DFT results

r²SCAN+rVV10 gives cubic Laves phase ZrW2 (110) on a cubic cadmium selenide (110) substrate (remark: this method failed a lab check: work of separation) a work of separation of 2.33 J/m².

r²SCAN+rVV10 predicts that cubic lead selenide (100) on a cubic rubidium hydride (100) substrate, lattice match 2 has a work of separation of 0.375 J/m², a shortest distance across of 2.20 Å and an interface dipole of 1.91 eV.

r²SCAN+rVV10 gives bcc niobium (110) on a cubic zinc sulfide (110) substrate (remark: this method failed a lab check: work of separation) a work of separation of 2.43 J/m².

r²SCAN+rVV10 gives F-43m InAs(110) on P63/mmc BaAgSb(10-10) a work of separation of 0.490 J/m², a shortest distance across of 2.48 Å and an interface dipole of 0.641 eV.

r²SCAN+rVV10 predicts that the lead (111)/dimolybdenum carbide (111) interface has a work of separation of 2.02 J/m², a work of adhesion (at most twice the metal's surface energy) of 0.931 J/m², a contact angle of 0 degrees and a spacing of 1.69 Å.

r²SCAN+rVV10 gives cubic lanthanum monosulfide (100) on a hexagonal palladium silicide (11-21) substrate a work of separation of 1.84 J/m², a shortest distance across of 2.57 Å and a contact potential of -3.11 eV.

r²SCAN+rVV10 predicts that cubic boron phosphide (110) on a cubic rubidium auride oxide (110) substrate has a work of separation of 0.517 J/m² and a shortest distance across of 3.42 Å.

r²SCAN+rVV10 gives tetragonal thallium indium diselenide (211) on a monoclinic gallium oxide (100) substrate a work of separation of 0.47 J/m², a shortest distance across of 2.28 Å and an interface dipole of 0.26 eV.

r²SCAN+rVV10 predicts that orthorhombic AuSn4 (010) on a tetragonal Ba2ZrO4 (001) substrate (remark: this method failed a lab check: work of separation) has a work of separation of 0.70 J/m².

r²SCAN+rVV10 gives orthorhombic AlGaN2 (010) [wurtzite (10-10)] on a tetragonal Ba4As2O (001) substrate a work of separation of 1.65 J/m², a shortest distance across of 2.48 Å and an interface dipole of 1.97 eV.

r²SCAN+rVV10 gives tetragonal bismuth oxyselenide (112) on a hexagonal potassium arsenide (10-10) substrate a work of separation of 0.859 J/m² and a shortest distance across of 2.50 Å.

r²SCAN+rVV10 gives Imma Zn2SnO4(010) [spinel (110)] on Fm-3m MgO(100) a work of separation of 1.37 J/m², a shortest distance across of 2.03 Å and an interface dipole of 1.43 eV.

r²SCAN+rVV10 gives trigonal neodymium oxyselenide (0001) on a hexagonal tungsten diselenide (0001) substrate a work of separation of 0.360 J/m², a shortest distance across of 3.20 Å and an interface dipole of -0.0177 eV.

r²SCAN+rVV10 gives cubic TiRu (111) on a trigonal Ag2BaS2 (0001) substrate (remark: this method failed a lab check: work of separation) a work of separation of 2.68 J/m².

r²SCAN+rVV10 gives orthorhombic cobalt monoboride (110) on a cubic magnesium aluminate (110) substrate (remark: this method failed a lab check: work of separation) a work of separation of 1.76 J/m².

r²SCAN+rVV10 gives cubic titanium nitride (100) on a cubic cadmium fluoride (110) substrate, lattice match 2 (remark: this method failed a lab check: work of separation) a work of separation of 1.58 J/m².

r²SCAN+rVV10 predicts that AlB2-type yttrium disilicide (10-10) on an orthorhombic magnesium heptaboride (010) substrate (remark: this method failed a lab check: work of separation) has a work of separation of 2.07 J/m².

r²SCAN+rVV10 gives tetragonal cadmium tin phosphide (100) on a chalcopyrite magnesium germanium arsenide (001) substrate, lattice match 3 a work of separation of 2.24 J/m² and a shortest distance across of 2.29 Å.

r²SCAN+rVV10 gives fcc palladium (110) on a cubic lanthanum oxide (110) substrate, lattice match 2 (remark: this method failed a lab check: work of separation) a work of separation of 1.79 J/m².

r²SCAN+rVV10 predicts that orthorhombic BaAu2P4 (011) on a hexagonal InGaO3 (10-10) substrate has a work of separation of 0.96 J/m², a shortest distance across of 1.63 Å and an interface dipole of 0.61 eV.

r²SCAN+rVV10 predicts that cubic sodium bromide (100) on a γ-AgI (100) substrate has a work of separation of 0.204 J/m², a shortest distance across of 2.81 Å and an interface dipole of -0.991 eV.

r²SCAN+rVV10 predicts that hexagonal molybdenum disulfide (0001) on a tetragonal AlInP2 (112) [zincblende (110)] substrate has a work of separation of 0.266 J/m², a shortest distance across of 3.28 Å and an interface dipole of 0.0562 eV.

r²SCAN+rVV10 gives Fm-3m Rh(100) on Pm-3m ScAl3(100) a work of separation of 5.02 J/m², a shortest distance across of 2.35 Å and a contact potential of 0.76 eV.

r²SCAN+rVV10 predicts that cubic gallium phosphide (110) on a tetragonal AlInP2 (100) [zincblende (110)] substrate has a work of separation of 2.10 J/m², a shortest distance across of 2.37 Å and an interface dipole of 0.0505 eV.